Simulation summary

orthorhombic Ni2RhTe4 (No. 74) | r²SCAN | spectral width of the hyperbolic regime 0.00 eV | mean imaginary part of the interband dielectric function from 800 to 2500 nm 35
tetragonal BaAl11 (No. 141) | r²SCAN | spectral width of the hyperbolic regime 0.00 eV | mean imaginary part of the interband dielectric function from 800 to 2500 nm 106
tetragonal VNi6Zn (No. 123) | r²SCAN | spectral width of the hyperbolic regime 0.00 eV | mean imaginary part of the interband dielectric function from 800 to 2500 nm 69
monoclinic Mg8Pd2Zn (No. 8) | r²SCAN | spectral width of the hyperbolic regime 0.00 eV | mean imaginary part of the interband dielectric function from 800 to 2500 nm 43
monoclinic In2GaF6 (No. 12) | r²SCAN | spectral width of the hyperbolic regime 2.48 eV | mean imaginary part of the interband dielectric function from 800 to 2500 nm 0.00
orthorhombic Pt4CuZn8 (No. 25) | r²SCAN | spectral width of the hyperbolic regime 0.00 eV | mean imaginary part of the interband dielectric function from 800 to 2500 nm 44
monoclinic La2Ni6GaSi (No. 12) | r²SCAN | spectral width of the hyperbolic regime 0.00 eV | mean imaginary part of the interband dielectric function from 800 to 2500 nm 44
Fe6IrSi (P4/mmm) | r²SCAN | spectral width of the hyperbolic regime 0.00 eV | mean imaginary part of the interband dielectric function from 800 to 2500 nm 41